Calculated properties

C36 Laves phase Fe2Hf was studied in r²SCAN, where its average Bader volume per Hf atom equals 14.5 Å3 and its average Bader volume per Fe atom equals 14.6 Å3.

Within PET-OMAD-S (machine-learned potential), trigonal AlGaInP3 [P3m1] (+0.5% (0001) biaxial strain) is found to have a mean κ_lat (T = 300 K) of 30.32 W m⁻¹ K⁻¹, a lattice thermal conductivity κ⊥ (normal to c) at 300 K of 34.91 W m⁻¹ K⁻¹, a phonon thermal conductivity along the c-axis at 300 K of 21.15 W m⁻¹ K⁻¹ and a directionally averaged lattice thermal conductivity at 300 K without isotope scattering of 30.76 W m⁻¹ K⁻¹.

The (101) facet of tetragonal copper iron disulfide [I-42d] (outermost layer S, subsurface Fe, S and Fe, from the bulk band edges) was studied in r²SCAN, where its VBM depth below vacuum equals 6.17 eV.

Within r²SCAN+rVV10, Rb2PbSb2 [C2/m] is found to have an E above hull of 36 meV/atom, an E_coh per atom of 2.51 eV per atom, a crystal density of 5.36 g cm⁻³ and a ΔHf (incl. SOC) of -0.442 eV per atom.